Computed values

formula, space group, functional, remark, result
Cs5Au4F, I4, r2SCAN meta-GGA, -, cell volume 864.2 Å³; number of atoms in the cell 20; volume per atom 43.21 Å³
Pd5Cu, P4/mmm, r2SCAN meta-GGA, -, cell volume 86.22 Å³; number of formula units Z 1; volume per atom 14.37 Å³
Mg7Ga, Pmmn, r2SCAN meta-GGA, -, cell volume (Z = 2) 341.1 Å³
AlB₂N₂Sb, "Cm, monoclinic", PET-OMAD-S (machine-learned potential), -, cell volume 176.5 Å³; number of formula units Z 2
RhSnTe, "P2₁/c, monoclinic", PET-OMAD-S+D3(BJ) (machine-learned potential), -, cell volume (Z = 4) 255.4 Å³
L13 Pt₃Cu, -, r2SCAN meta-GGA, -, cell volume 115.8 Å³; number of formula units Z 2; volume per atom 14.47 Å³
beta-Ag₂MoO₄, -, HSE06 hybrid DFT, -, cell volume (Z = 8) 826.5 Å³; volume per atom 14.76 Å³
Ca₂LaN₂, "C2/m, monoclinic", HSE12s, -, cell volume 222.5 Å³; number of formula units Z 2; volume per atom 22.25 Å³
Ti₂PdRh₅, "I4/mmm, tetragonal", BEEF-vdW, -, cell volume 232.8 Å³; number of formula units Z 2; volume per atom 14.55 Å³
TaF₃Cl, "Pm3̄m, cubic", DFT (PBEsol), -, cell volume 65.67 Å³; number of formula units Z 1
YPt₃P, "P4mm, tetragonal", r2SCAN meta-GGA, -, cell volume 86.75 Å³; number of atoms in the cell 5; volume per atom 17.35 Å³
Zr₂InC, "R3̄m, rhombohedral", r2SCAN meta-GGA, -, cell volume (hexagonal axes) 220.3 Å³; number of formula units Z 3
C₈H₇BrSe₂, "P1̄, triclinic", HSE06+D3, -, cell volume 484.8 Å³; number of formula units Z 2; volume per atom 13.47 Å³
NbMo₃S₈, "Pmm2, orthorhombic", GFN1-xTB (tight binding), doubtful: it relaxed to a cell whose proportions differ from the given one's by over 8%, cell volume (Z = 1) 207.9 Å³
WSn₂, "P6₂22, hexagonal", PET-OMAD-S (machine-learned potential), -, cell volume 172.0 Å³; number of atoms in the cell 9
NaAg5Br8, I-4, r2SCAN+rVV10, -, cell volume (28 atoms) 696.9 Å³
PtAl, P4/nmm, DFT (PBEsol), -, cell volume (4 atoms) 58.47 Å³
CaLaAuGa, "P4̄3m, cubic", PET-OMat-S (machine-learned potential), -, cell volume 416.4 Å³; number of formula units Z 4
Fr₂NbBr₆, "Fm3̄m, cubic", r2SCAN meta-GGA, -, cell volume (36 atoms) 1329 Å³; volume per atom 36.93 Å³
Li4CuNCl2, Immm, HSE06 hybrid DFT, -, cell volume (Z = 2) 250.2 Å³
ZrTiTe4, P2/m, r2SCAN+D3(BJ), -, cell volume (6 atoms) 172.8 Å³
TiTaSi₄, "C2/m, monoclinic", DFT (PBEsol), -, cell volume 344.5 Å³; number of formula units Z 4
TiBr₂Cl, "Ama2, orthorhombic", optPBE-vdW, -, cell volume 444.8 Å³; number of atoms in the cell 16
Y₂Ru₂Ga, "Immm, orthorhombic", vdW-DF3-opt1, -, cell volume 195.3 Å³; number of atoms in the cell 10
AgCdGaTe3, Cm, DFT (PBEsol), -, cell volume 376.3 Å³; number of formula units Z 2; volume per atom 31.35 Å³
KAg₂F₆, "P4/m, tetragonal", r2SCAN meta-GGA, -, cell volume 150.5 Å³; number of atoms in the cell 9
ZrSi₄C₃Ge₂, "R3m, rhombohedral", CHGNet 0.3.0 (machine-learned potential), doubtful: it relaxed to a cell whose proportions differ from the given one's by over 8%, cell volume (hexagonal axes) 425.9 Å³; number of formula units Z 3
delta-LiAlO₂, -, rigid-ion Morse (force field), -, cell volume (Z = 4) 124.6 Å³; volume per atom 7.786 Å³
CrF₂, "P4₂/mnm, tetragonal", HSE06 hybrid DFT, -, cell volume 86.04 Å³; number of formula units Z 2
CdSn₂O₂I₂, "C2/m, monoclinic", vdW-DF3-opt2, -, cell volume (14 atoms) 347.6 Å³; volume per atom 24.83 Å³
ordered Ga₀.₂₅Al₀.₇₅N, "Pm, monoclinic", PBE0, -, cell volume (8 atoms) 84.96 Å³; volume per atom 10.62 Å³
RbSmMgS3, P21/m, r2SCAN+rVV10, -, cell volume 344.3 Å³; number of formula units Z 2; volume per atom 28.69 Å³